Simulation summary

At the r2SCAN level, CdZnTe2 in P3m1 shows a cell volume V (4 atoms) of 126.3 Å³.
At the r2SCAN+rVV10 level, Pt2Se6SnV in Pm shows a cell volume V of 645.9 Å³, a number of atoms in the cell of 30 and a volume per atom of 21.53 Å³.
According to rev-vdW-DF2, AsB2In2N3 in Imm2 has a unit cell volume of 214.5 Å³ and a number of formula units Z of 2.
At the r2SCAN+rVV10 level, BiS5Sb2 in Imm2 shows a cell volume (128 atoms) of 3226 Å³ and a volume per atom of 25.20 Å³.
According to r2SCAN, C2CdGaNb4 in P-6m2 has a cell volume of 121.2 Å³, a number of atoms in the cell of 8 and a volume per atom of 15.16 Å³.
According to PBE, ordered CsBr0.5I0.5 in P4/mmm has a cell volume of 186.4 Å³, a number of atoms in the cell of 4 and a volume per atom of 46.61 Å³.
At the optB88-vdW level, vacancy-ordered double perovskite Br6Cs2Sn shows a unit cell volume (Z = 4) of 1290 Å³ and a volume per atom of 35.82 Å³.
According to rev-vdW-DF2, MnPS3 in C2/m has a unit cell volume of 398.6 Å³, a number of atoms in the cell of 20 and a volume per atom of 19.93 Å³.
According to r2SCAN, Be4C4LaLi in P4/mmm has a volume of the conventional unit cell (10 atoms) of 90.30 Å³.
According to HSE06, Al2Ga3InSb6 in Cm has a volume of the unit cell (24 atoms) of 721.2 Å³.
According to SevenNet-l3i5 (machine-learned potential), La2NiPtZn4 in Amm2 has a unit-cell volume of 319.2 Å³, a number of atoms in the cell of 16 and a volume per atom of 19.95 Å³.
According to HSE06, YPb2 in Cmcm has a volume of the conventional unit cell of 340.0 Å³ and a number of atoms in the cell of 12.
According to r2SCAN+rVV10, SiTa2Te4 in P2_1/c has a conventional cell volume of 363.6 Å³ and a number of atoms in the cell of 14.
At the MACE-MPA-0 (machine-learned potential) level, Al2GaLi3O6 in C2/m shows a unit-cell volume of 206.1 Å³, a number of atoms in the cell of 24 and a volume per atom of 8.589 Å³.
At the r2SCAN+rVV10 level, ClFMn in Pmmn shows a unit-cell volume of 111.4 Å³, a number of formula units Z of 2 and a volume per atom of 18.57 Å³.
At the HSE06 level, MgCd4S2Te3 in R3m shows a unit cell volume (hexagonal axes, 30 atoms) of 922.8 Å³.